Computed values

VMn [No. 74] was studied in DFT-LDA, where its cell volume (8 atoms) equals 89.43 Å³.
KSc4Zr4Nb2C9F2 [R-3m] was studied in r2SCAN+rVV10, where its unit cell volume (hexagonal axes) equals 852.1 Å³, its number of atoms in the cell equals 66 and its volume per atom equals 12.91 Å³.
Cs2I3Br [No. 12] was studied in r2SCAN+rVV10, where its cell volume V equals 523.1 Å³ and its number of formula units Z equals 2.
Within PBE+D3(BJ), GeSSe [No. 156] is found to have a cell volume V of 62.03 Å³ and a number of formula units Z of 1.
Within HSE06 hybrid DFT, CdSrMgMoO6 [No. 216] is found to have a unit-cell volume of 476.1 Å³ and a number of formula units Z of 4.
Within r2SCAN meta-GGA, La2ZnIn [Pmm2] is found to have a volume of the conventional unit cell of 112.5 Å³, a number of atoms in the cell of 4 and a volume per atom of 28.13 Å³.
CePtIn2 [No. 63] was studied in r2SCAN meta-GGA (remark: doubtful: the cell isn't fully relaxed), where its volume of the unit cell (16 atoms) equals 368.6 Å³.
YHOS [No. 11] was studied in MACE-MPA-0 (machine-learned potential), where its unit cell volume (Z = 2) equals 127.0 Å³.
Within DFT (PBE), Sn6SiGeO16 [No. 71] is found to have a unit cell volume of 557.7 Å³ and a number of formula units Z of 2.
Within HSE06 hybrid DFT, BaCuAs [No. 194] is found to have a unit cell volume (Z = 2) of 152.2 Å³.
rock-salt CsF was studied in DFT (PBE), where its unit cell volume (Z = 4) equals 227.8 Å³.
Within r2SCAN meta-GGA, SnSe2O6 [No. 205] is found to have a volume of the unit cell of 557.7 Å³, a number of formula units Z of 4 and a volume per atom of 15.49 Å³.